Within r²SCAN, ytterbium zirconium oxide (YbZrO3) in #161 is found to have a cell volume V (hexagonal axes) of 399.3 Å³, a number of atoms in the cell of 30 and a volume per atom of 13.31 Å³.

Within r2SCANh, lead zinc sulfide (PbZn26S27) in #216 is found to have a cell volume V of 4333 Å³ and a number of formula units Z of 4.

Within r2SCAN+U, InVO2 in C2/m is found to have a cell volume V of 103.9 Å³, a number of formula units Z of 2 and a volume per atom of 12.99 Å³.

Within r2SCAN+rVV10, K4Br2ClF in #74 is found to have a cell volume V (Z = 4) of 939.8 Å³ and a volume per atom of 29.37 Å³.

Within MACE-MPA-0 (machine-learned potential), strontium gallium silicide (Sr4GaSi3) in #25 is found to have a cell volume V (8 atoms) of 227.7 Å³.

Within PET-OMAD-S (machine-learned potential), silver thallium sulfide (AgTlS) in #62 is found to have a cell volume V of 273.6 Å³ and a number of formula units Z of 4.

Within r2SCANh, orthorhombic perovskite strontium zirconate in #62 is found to have a cell volume V (Z = 4) of 276.2 Å³.

Within r²SCAN, scandium nickel silicide (ScNiSi2) in #63 is found to have a cell volume V of 235.7 Å³ and a number of formula units Z of 4.